Simulation summary

| Crystal | Space group | Functional | Result |
|---|---|---|---|
| C1 Co4 Mn2 Sn2 | I4/mmm, No. 139 | r²SCAN | E_above_hull 101 meV per atom; energy of cohesion 4.40 eV per atom; density of states at the Fermi energy 0.52 per eV per atom; band-structure Sommerfeld coefficient γ$_{band}$ 10.98 mJ/(mol K²); calculated density 8.74 g/cm³; formation energy with SOC -0.015 eV per atom |
| Bi3 Sc5 | Pnma, No. 62 | r²SCAN | E_above_hull 0.0 meV per atom; energy of cohesion 4.08 eV per atom; density of states at the Fermi energy 0.73 per eV per atom; band-structure Sommerfeld coefficient γ$_{band}$ 13.68 mJ/(mol K²); calculated density 7.16 g/cm³; formation energy with SOC -0.679 eV per atom |
| HfV6Ga6 | Immm | r²SCAN | E_above_hull 91 meV per atom; energy of cohesion 4.23 eV per atom; density of states at the Fermi energy 0.55 per eV per atom; band-structure Sommerfeld coefficient γ$_{band}$ 16.9 mJ/(mol K²); calculated density 7.44 g/cm³; formation energy with SOC -0.278 eV per atom |
| Ir5 Mg2 Si2 Sn1 | P4/mbm, No. 127 | r²SCAN | E_above_hull 37 meV per atom; energy of cohesion 5.71 eV per atom; density of states at the Fermi energy 0.24 per eV per atom; band-structure Sommerfeld coefficient γ$_{band}$ 5.7 mJ/(mol K²); calculated density 12.73 g/cm³; formation energy with SOC -0.520 eV per atom |
| Cu1 O6 Pd3 | Cmmm, No. 65 | r²SCAN | E_above_hull 0.0 meV per atom; energy of cohesion 3.90 eV per atom; density of states at the Fermi energy 0.12 per eV per atom; band-structure Sommerfeld coefficient γ$_{band}$ 2.9 mJ/(mol K²); calculated density 7.27 g/cm³ |
| Ga2 Pd4 Y3 | C2/m, No. 12 | r²SCAN | E_above_hull 43 meV per atom; energy of cohesion 4.72 eV per atom; density of states at the Fermi energy 0.65 per eV per atom; band-structure Sommerfeld coefficient γ$_{band}$ 13.86 mJ/(mol K²); calculated density 7.70 g/cm³ |
| Fe2 Ge1 Ni6 | C2/m, No. 12 | r²SCAN | E_above_hull 61 meV per atom; energy of cohesion 4.68 eV per atom; density of states at the Fermi energy 0.73 per eV per atom; band-structure Sommerfeld coefficient γ$_{band}$ 15.39 mJ/(mol K²); calculated density 8.88 g/cm³ |
| Ni3 O8 Te1 | P2, No. 3 | r²SCAN+U | E_above_hull 165 meV per atom; density of states at the Fermi energy 0.03 per eV per atom; band-structure Sommerfeld coefficient γ$_{band}$ 0.8 mJ/(mol K²); calculated density 6.06 g/cm³; formation energy with SOC -0.882 eV per atom |